formula; space group; functional; result
CsKLiH₃; P2₁/m; r²SCAN shifted to the HSE06 gap; "zero-frequency electronic refractive index 1.60; electronic part of the relative permittivity (εel) 2.55; index of refraction at 589 nm 1.64; long-wavelength birefringence 0.033; birefringence at 589 nm 0.036; Vd 19"
C12H8AgN3O5; P-1; r²SCAN+rVV10 shifted to the HSE06 gap; "zero-frequency electronic refractive index 2.31; electronic part of the relative permittivity (εel) 5.34; long-wavelength birefringence 1.408; birefringence at 589 nm 1.210; direct absorption edge (α = 1 μm⁻¹) 1.58 eV"
RbLiZn₃O₄; Cm; r²SCAN shifted to the HSE06 gap; "zero-frequency electronic refractive index 1.85; electronic part of the relative permittivity (εel) 3.43; index of refraction at 589 nm 1.90; long-wavelength birefringence 0.039; birefringence at 589 nm 0.047; Vd 23"
Pb₂YUS₆; R3; r²SCAN+rVV10 shifted to the HSE06 gap; "zero-frequency electronic refractive index 2.69; electronic part of the relative permittivity (εel) 7.22; index of refraction at 589 nm 2.97; long-wavelength birefringence 0.095; birefringence at 589 nm 0.138; direct absorption edge (α = 1 μm⁻¹) 2.46 eV"
CuSc₂SbO₆; R3; r²SCAN shifted to the HSE06 gap; "zero-frequency electronic refractive index 2.05; electronic part of the relative permittivity (εel) 4.18; index of refraction at 589 nm 2.12; long-wavelength birefringence 0.059; birefringence at 589 nm 0.075; direct absorption edge (α = 1 μm⁻¹) 2.88 eV"
Tl₃I₂Cl; C2/c; r²SCAN+rVV10 shifted to the HSE06 gap; "zero-frequency electronic refractive index 2.32; electronic part of the relative permittivity (εel) 5.39; index of refraction at 589 nm 2.49; long-wavelength birefringence 0.011; birefringence at 589 nm 0.017; direct absorption edge (α = 1 μm⁻¹) 2.78 eV"
TlMgInBr6; P312; r²SCAN+rVV10 shifted to the HSE06 gap; "zero-frequency electronic refractive index 1.95; electronic part of the relative permittivity (εel) 3.80; index of refraction at 589 nm 2.02; long-wavelength birefringence 0.003; birefringence at 589 nm 0.004; Vd 18"
Y₂CS; R3m; r²SCAN shifted to the HSE06 gap; "zero-frequency electronic refractive index 3.23; electronic part of the relative permittivity (εel) 10.4; index of refraction at 589 nm 3.22; long-wavelength birefringence 0.094; birefringence at 589 nm 0.487; direct absorption edge (α = 1 μm⁻¹) 1.07 eV"
MnGeOSe; P2₁/c; r²SCAN shifted to the HSE06 gap; "zero-frequency electronic refractive index 2.77; electronic part of the relative permittivity (εel) 7.66; index of refraction at 589 nm 3.22; long-wavelength birefringence 0.267; birefringence at 589 nm 0.520; direct absorption edge (α = 1 μm⁻¹) 2.20 eV"
Cs₂AgNpI₆; P-3m1; r²SCAN+rVV10 shifted to the HSE06 gap; "zero-frequency electronic refractive index 1.96; electronic part of the relative permittivity (εel) 3.84; index of refraction at 589 nm 2.02; long-wavelength birefringence 0.020; birefringence at 589 nm 0.026; Vd 21"
YCuTe₂; P3m1; r²SCAN+rVV10 shifted to the HSE06 gap; "zero-frequency electronic refractive index 3.16; electronic part of the relative permittivity (εel) 9.99; index of refraction at 589 nm 4.51; long-wavelength birefringence 0.008; birefringence at 589 nm 0.541; direct absorption edge (α = 1 μm⁻¹) 2.10 eV"
RbFeAs₂O₇; P-1; r²SCAN+U shifted to the HSE06 gap; "zero-frequency electronic refractive index 1.77; electronic part of the relative permittivity (εel) 3.12; index of refraction at 589 nm 1.80; long-wavelength birefringence 0.036; birefringence at 589 nm 0.040; Vd 28"
BaAl₂H₈; R-3m; r²SCAN shifted to the HSE06 gap; "zero-frequency electronic refractive index 1.80; electronic part of the relative permittivity (εel) 3.23; index of refraction at 589 nm 1.84; long-wavelength birefringence 0.010; birefringence at 589 nm 0.010; Vd 25"
K₂NiO₂; I4/mmm; r²SCAN+U shifted to the HSE06 gap; "zero-frequency electronic refractive index 1.73; electronic part of the relative permittivity (εel) 2.98; index of refraction at 589 nm 1.77; long-wavelength birefringence 0.298; birefringence at 589 nm 0.354; Vd 20"
ScNb₆Cl₁₈; R-3; r²SCAN+rVV10 shifted to the HSE06 gap; "zero-frequency electronic refractive index 2.50; electronic part of the relative permittivity (εel) 6.23; index of refraction at 589 nm 2.64; long-wavelength birefringence 0.001"
KMn2Cl6; C2/m; r²SCAN+U+rVV10 shifted to the HSE06 gap; "zero-frequency electronic refractive index 2.46; electronic part of the relative permittivity (εel) 6.07; index of refraction at 589 nm 1.92; long-wavelength birefringence 1.426; birefringence at 589 nm 0.598; direct absorption edge (α = 1 μm⁻¹) 0.70 eV"
Sc₂Se₃; Immm; r²SCAN shifted to the HSE06 gap; "zero-frequency electronic refractive index 2.82; electronic part of the relative permittivity (εel) 7.95; index of refraction at 589 nm 3.31; long-wavelength birefringence 0.108; birefringence at 589 nm 0.330; direct absorption edge (α = 1 μm⁻¹) 2.20 eV"
Be₂Te₇Cl₆; Pnnm; r²SCAN+rVV10 shifted to the HSE06 gap; "zero-frequency electronic refractive index 2.79; electronic part of the relative permittivity (εel) 7.78; index of refraction at 589 nm 3.52; long-wavelength birefringence 0.673; birefringence at 589 nm 1.379; direct absorption edge (α = 1 μm⁻¹) 2.22 eV"
Rb₂RhU₃O₁₂; R-3m; r²SCAN shifted to the HSE06 gap; "zero-frequency electronic refractive index 2.26; electronic part of the relative permittivity (εel) 5.09; index of refraction at 589 nm 2.29; long-wavelength birefringence 0.228; birefringence at 589 nm 0.408; direct absorption edge (α = 1 μm⁻¹) 1.58 eV"
Ba₂Sn(OH)₈; P2₁/c; r²SCAN shifted to the HSE06 gap; "zero-frequency electronic refractive index 1.65; electronic part of the relative permittivity (εel) 2.73; index of refraction at 589 nm 1.67; long-wavelength birefringence 0.014; birefringence at 589 nm 0.014; Vd 58"
Cd3Tl2Sb3; C2/m; r²SCAN+rVV10 shifted to the HSE06 gap; "zero-frequency electronic refractive index 5.03; electronic part of the relative permittivity (εel) 25.3; index of refraction at 589 nm 5.04; long-wavelength birefringence 0.604; birefringence at 589 nm 0.568; direct absorption edge (α = 1 μm⁻¹) 0.64 eV"
Sm₄Ge₃S₁₂; R3c; r²SCAN shifted to the HSE06 gap; "zero-frequency electronic refractive index 2.55; electronic part of the relative permittivity (εel) 6.52; index of refraction at 589 nm 2.71; long-wavelength birefringence 0.011; birefringence at 589 nm 0.011; Vd 13"
CaFe4(PO4)4; P-1; r²SCAN+U shifted to the HSE06 gap; "zero-frequency electronic refractive index 1.73; electronic part of the relative permittivity (εel) 2.98; index of refraction at 589 nm 1.77; long-wavelength birefringence 0.059; birefringence at 589 nm 0.070; direct absorption edge (α = 1 μm⁻¹) 2.76 eV"
Ca₄ZrTi₃Ge₄O₂₀; P-1; r²SCAN shifted to the HSE06 gap; "zero-frequency electronic refractive index 1.95; electronic part of the relative permittivity (εel) 3.79; index of refraction at 589 nm 1.99; long-wavelength birefringence 0.136; birefringence at 589 nm 0.157; Vd 30"